Calculated properties

PdNa2H6 in No. 225 | PET-OMat-S (machine-learned potential) | volume of the unit cell (Z = 4): 393.6 Å³
Au2V4C3 in No. 164 | r²SCAN | volume of the unit cell: 102.4 Å³ | number of formula units Z: 1 | volume per atom: 11.38 Å³
NiZr3As2 in No. 62 | r²SCAN | volume of the unit cell: 431.3 Å³ | number of atoms in the cell: 24
La2Ag3Zn in Pmm2 | r²SCAN | volume of the unit cell (Z = 1): 145.3 Å³ | volume per atom: 24.22 Å³
HgZn4Te5 in I-4m2 | Stillinger-Weber (force field) | volume of the unit cell (20 atoms): 587.7 Å³
MgGeAl2In2Se8 in No. 8 | r²SCAN | volume of the unit cell (Z = 2): 683.3 Å³
Rb4Ni3F12 in P2/m | r2SCAN+U | volume of the unit cell (19 atoms): 301.5 Å³
ZnGeO3 in No. 38 | PET-OMat-S+D3(BJ) (machine-learned potential) | volume of the unit cell: 145.3 Å³ | number of formula units Z: 2
Ta2Nb3N5 in Amm2 | PET-OMAD-S (machine-learned potential) | volume of the unit cell: 213.2 Å³ | number of formula units Z: 2 | volume per atom: 10.66 Å³
Pt2Sn3S10 in No. 164 | rev-vdW-DF2 | volume of the unit cell: 315.2 Å³ | number of formula units Z: 1 | volume per atom: 21.01 Å³
zircon-type ScAsO4 | r²SCAN | volume of the unit cell (24 atoms): 276.7 Å³ | volume per atom: 11.53 Å³
VO2 in No. 225 | DFT-LDA | volume of the unit cell: 100.8 Å³ | number of formula units Z: 4
AlAg6Mg in No. 123 | PET-MAD-S 1.6 (machine-learned potential) | volume of the unit cell (8 atoms): 137.3 Å³
CaHfSb in P4/nmm | PET-OMat-S (machine-learned potential) | volume of the unit cell (Z = 2): 158.2 Å³ | volume per atom: 26.37 Å³
Rh2WTi in No. 123 | GGA-PBEsol | volume of the unit cell (4 atoms): 57.73 Å³
BiSc3O4Se2 in No. 38 | MACE-MPA-0 (machine-learned potential) | volume of the unit cell: 322.8 Å³ | number of atoms in the cell: 20
ordered Ga0.5Al0.5As0.5Sb0.5 in No. 160 | GGA-PBE | volume of the unit cell (hexagonal axes, 12 atoms): 320.7 Å³
AlMgSiBAs4 in No. 82 | r²SCAN | volume of the unit cell: 326.7 Å³ | number of atoms in the cell: 16 | volume per atom: 20.42 Å³
Cm2Cu2I in No. 187 | r2SCAN+rVV10 | volume of the unit cell: 124.5 Å³ | number of atoms in the cell: 5
Al2InB2As5 in No. 44 | DFT-LDA | volume of the unit cell (Z = 2): 381.0 Å³
AuPtPd2 in No. 123 | GGA-PBEsol | volume of the unit cell (Z = 1): 60.95 Å³
BaSrSn2Cl12 in R-3m | SevenNet-0 (machine-learned potential) | volume of the unit cell (hexagonal axes, 48 atoms): 1764 Å³
2H delafossite AlAgO2 | SOGGA11 | volume of the unit cell: 89.78 Å³ | number of formula units Z: 2
hexagonal P4O10 in R3c | PET-OMATPES (a learned potential that was trained on r2SCAN), at its own relaxed structure and not DFT's | volume of the unit cell (hexagonal axes): 1215 Å³ | number of formula units Z: 6
CoWB in No. 62 | r²SCAN | volume of the unit cell: 120.8 Å³ | number of formula units Z: 4 | volume per atom: 10.07 Å³
Bi4Ag2Te7 in No. 166 | r2SCAN+rVV10 | volume of the unit cell (hexagonal axes): 1232 Å³ | number of formula units Z: 3
L21 AlNi2Ta | GGA-PBEsol | volume of the unit cell (Z = 4): 207.5 Å³ | volume per atom: 12.97 Å³
Ca3NBr3 in No. 11 | r2SCAN+rVV10 | volume of the unit cell (14 atoms): 339.9 Å³
gamma-Ni31Si12 | optB88-vdW | volume of the unit cell (43 atoms): 475.2 Å³
Zr5MoRh4 in P4/mmm | r²SCAN | volume of the unit cell (Z = 1): 178.3 Å³ | volume per atom: 17.83 Å³
CuIrLi4 in No. 97 | BEEF-vdW | volume of the unit cell (Z = 2): 188.7 Å³
ZnP4 in P21/c | SevenNet-l3i5 (machine-learned potential) | volume of the unit cell (10 atoms): 186.4 Å³